red bronze KMo3O9 [C2/m, #12] by revPBE => conventional cell volume (Z = 4) 826.8 Å³, volume per atom 15.90 Å³
rock-salt germanium monosulfide [Fm-3m, #225] by MS2 => unit cell volume (8 atoms) 156.6 Å³, volume per atom 19.58 Å³
beta-tungsten diphosphide by SevenNet-l3i5 (machine-learned potential) => unit cell volume (12 atoms) 179.0 Å³
SrCaO4 [C2/m, #12] by r2SCAN => unit cell volume (12 atoms) 164.5 Å³
Sb2Te3 [R-3m] by PBE+D3(BJ) => unit cell volume (hexagonal axes, Z = 3) 468.4 Å³, volume per atom 31.23 Å³
LiH5TeO6 [P1, #1] by r²SCAN+rVV10 => unit-cell volume 111.4 Å³, number of atoms in the cell 13, volume per atom 8.570 Å³
Rh5Al3 [Cmmm, #65] by PET-OMat-S (machine-learned potential) => unit cell volume (16 atoms) 221.6 Å³
FeCo7 [Pmmm] by r2SCAN => unit cell volume 87.52 Å³, number of formula units Z 1
WTiZrSnS8 [P-1] by HSEsol => cell volume 255.2 Å³, number of formula units Z 1, volume per atom 21.27 Å³
CsNa2PS4 [I-42m, #121] by r²SCAN+rVV10 => conventional cell volume (16 atoms) 426.6 Å³
Cu2SiTe3 [Imm2, #44] by MS-B86bl => cell volume (12 atoms) 311.0 Å³, volume per atom 25.92 Å³
CsAgClF2 [I4/mcm, #140] by r2SCAN => volume of the unit cell 445.6 Å³, number of atoms in the cell 20